Computed values

## trigonal YNa₂Te₂Cl (P3̄m1)
r2SCAN meta-GGA results
volume of the unit cell (Z = 1): 173.6 Å³

## tetragonal GaHg₂AgTe₄ (I4̄2m)
MACE-MPA-0 (machine-learned potential) results
volume of the unit cell (Z = 2): 553.2 Å³
volume per atom: 34.57 Å³

## orthorhombic Ta₃ZrSi₈ (Amm2)
DFT (PBE) results
volume of the unit cell: 372.3 Å³
number of atoms in the cell: 24

## hexagonal NiBa (P6₃/mmc)
DFT (PBE) results
volume of the unit cell (Z = 2): 111.2 Å³

## orthorhombic Rb₄HCl₃ (Cmmm)
r2SCAN+rVV10 results
volume of the unit cell (16 atoms): 535.4 Å³

## trigonal NbHf₂C₃ (P3̄m1)
r2SCAN meta-GGA results
volume of the unit cell (6 atoms): 72.24 Å³

## MnAlZrO5 (Cmc21)
r2SCAN+U results
volume of the unit cell (32 atoms): 378.9 Å³

## tetragonal Au₃CaSi (P4/nmm)
r2SCAN meta-GGA results
volume of the unit cell (10 atoms): 203.8 Å³

## K4Na2O (I4/mmm)
r2SCAN+rVV10 results
volume of the unit cell (14 atoms): 607.9 Å³
volume per atom: 43.42 Å³

## CdSnSb2 (R3m)
MACE-MPA-0 (machine-learned potential) results
volume of the unit cell (hexagonal axes, 12 atoms): 432.0 Å³

## ScAlO3 (R3c)
DFT (PBEsol) results
volume of the unit cell (hexagonal axes, 30 atoms): 292.7 Å³

## tetragonal ScSe₄ (P4/mcc)
MACE-MPA-0 (machine-learned potential) results
volume of the unit cell (10 atoms): 260.8 Å³
volume per atom: 26.08 Å³

## trigonal strontium zinc oxide (SrZnO₂) (P3₁21)
optB86b-vdW results
volume of the unit cell: 184.3 Å³
number of atoms in the cell: 12
volume per atom: 15.36 Å³

## TiIrRhIn (I-4m2)
MACE-MPA-0 (machine-learned potential) results
volume of the unit cell (8 atoms): 127.5 Å³

## triclinic Au₃AgO₄ (P1)
SevenNet-0 (machine-learned potential) results
volume of the unit cell (16 atoms): 266.6 Å³

## monoclinic lead thiosilicate (Pb₂SiS₄) (P2₁/m)
vdW-DF2 results
volume of the unit cell: 388.8 Å³
number of formula units Z: 2

## tetragonal ThAsSe (P4/nmm)
r2SCAN+rVV10 results
volume of the unit cell: 144.7 Å³
number of formula units Z: 2

## cubic Mg₃CaF₈ (Pm3̄m)
PW91 results
volume of the unit cell (Z = 1): 134.0 Å³

## tetragonal GaNi₂LaAs (P4/nmm)
r2SCAN meta-GGA results
volume of the unit cell (Z = 2): 169.9 Å³
volume per atom: 16.99 Å³

## orthorhombic Co₃MnB₂ (Fmm2)
r2SCAN meta-GGA results
volume of the unit cell: 212.9 Å³
number of atoms in the cell: 24

## tetragonal TiFeLa₂PN₃ (P4/nmm)
r2SCAN meta-GGA results
volume of the unit cell (16 atoms): 248.3 Å³
volume per atom: 15.52 Å³

## orthorhombic FeRhCaAsP (Imm2)
r2SCAN meta-GGA results
volume of the unit cell (Z = 2): 167.7 Å³

## tetragonal Mn₄CdO₅ (I4̄)
r2SCAN+U results
volume of the unit cell (20 atoms): 276.6 Å³

## hexagonal MgAlCH (P6₃mc)
r2SCAN meta-GGA results
volume of the unit cell (8 atoms): 88.96 Å³

## monoclinic Nb₄LaNaO₁₂ (Pm)
r2SCAN meta-GGA results
volume of the unit cell (18 atoms): 242.5 Å³

## orthorhombic SnGe₃ (Imm2)
vdW-DF-cx results
volume of the unit cell: 426.8 Å³
number of formula units Z: 4
volume per atom: 26.67 Å³

## tetragonal silicon disulfide
SevenNet-l3i5 (machine-learned potential) results
volume of the unit cell: 279.7 Å³
number of atoms in the cell: 12
volume per atom: 23.31 Å³

## hexagonal GaZn₂Pt (P6₃/mmc)
PET-OMat-S (machine-learned potential) results
volume of the unit cell: 129.6 Å³
number of formula units Z: 2

## tetragonal Pb₄C₃Ge (P4̄m2)
PET-OMat-S (machine-learned potential) results
volume of the unit cell (Z = 1): 179.4 Å³

## cubic W₅Ti₃ (Im3̄m)
PET-MAD-S 1.6 (machine-learned potential) results
volume of the unit cell (16 atoms): 255.7 Å³

## tetragonal NbLi₃S₄ (I4̄2m)
r2SCAN+rVV10 results
volume of the unit cell (Z = 2): 341.9 Å³

## V2CrO3F6 (Cc)
PBE+U results
volume of the unit cell: 636.5 Å³
number of atoms in the cell: 48